Computed values

Crystal & Space group & System & Method & Result \\
\hline
Mg$_{2}$CdPd$_{3}$Zn$_{2}$ & Immm, No. 71 & - & HISS & theoretical band gap 0.0 eV \\
FrCm(SO$_{4}$)$_{2}$ & P$\bar{3}$, No. 147 & - & HSE06 & theoretical least direct gap 6.87 eV; theoretical band gap with spin-orbit coupling 6.23 eV \\
praseodymium(III) bromide (PrBr$_{3}$) & P6$_{3}$/m, No. 176 & evaluated at temperature T = 300 K & r2SCAN+rVV10 & lattice thermal conductivity within one 100 nm grain (a) 1.1 W/(m K); lattice thermal conductivity within one 100 nm grain (b) 1.1 W/(m K); lattice thermal conductivity within one 100 nm grain (c) 2.4 W/(m K) \\
Ta$_{2}$Rh$_{4}$Zn$_{3}$ & C2/m, No. 12 & - & r2SCAN & interband ε2 (0.5 eV) 45; interband ε2 (0.75 eV) 36; interband ε2 (1 eV) 30; interband ε2 (1.25 eV) 22; interband ε2 (1.5 eV) 24; interband ε2 (2 eV) 25 \\
ordered ZnS$_{0.4}$Te$_{0.6}$ & I$\bar{4}$m2, No. 119 & - & WC & lowest optical phonon at the zone centre (negative if imaginary) 36.33 cm⁻¹ \\
PbMg$_{4}$Se$_{5}$ & Imm2, No. 44 & - & PBEsol & electron effective mass 0.67 electron masses \\
ScIrPdIn & I$\bar{4}$m2, No. 119 & - & MACE-MPA-0 (machine-learned potential) & volume 17 Å³ per atom \\
Na$_{3}$Li$_{3}$In$_{2}$F$_{12}$ garnet & - & - & r2SCAN & shear modulus 20.8 GPa; Young's modulus 53.8 GPa; Poisson ratio 0.30; density 3.64 g/cm³; hydrostatic bulk modulus 43.9 GPa; universal anisotropy index 0.07 \\
Pr21Fe8C12Bi7 & Fm-3m & - & r2SCAN & colour CIELAB (L*) 69; colour CIELAB (a*) 1; colour CIELAB (b*) -5; colour CIELAB (C*) 5 \\
PbMg$_{8}$Be$_{7}$Te$_{16}$ & I$\bar{4}$, No. 82 & - & HSEsol & density 4.60 g/cm³; energy above competing phases 81 meV/atom \\
RbCeTe$_{2}$ & R$\bar{3}$m, No. 166 & (10$\bar{1}$1) facet, top layer half a plane of Rb, then Te & r2SCAN+rVV10 & moment within spheres of topmost atoms (Ce) 1.04 μB \\
Nb$_{2}$MoIr & P4/mmm, No. 123 & - & r2SCAN & absorption of a small sphere in water (400 to 700 nm) 9.9 μm²/μm³; absorption of a small sphere in water (700 to 1350 nm) 2.9 μm²/μm³ \\